Simulation summary

## CuGa₄AlO₈ in F4̄3m
r2SCAN results
lattice parameter along the a axis: 8.272 Å

## CrMn3Pt12 in P4/mmm
r2SCAN results
PDOS(EF) of chromium 3d orbitals per eV per atom of Cr: 1.54
PDOS(EF) of manganese 3d orbitals per eV per atom of Mn: 0.20
PDOS(EF) of platinum 5d orbitals per eV per atom of Pt: 0.83

## Ca3MoN3 in Cmcm
r2SCAN results
remark: without LO-TO splitting
highest optical phonon frequency at Γ: 779 cm⁻¹

## melt-quenched amorphous HfO₂–Y₂O₃–SiO₂ (72.8 mol% HfO₂, 15.6 mol% Y₂O₃, 11.6 mol% SiO₂)
r²SCAN+rVV10 results
remark: a learned potential made the glass
high-frequency dielectric constant: 4.06
static dielectric constant: 18.4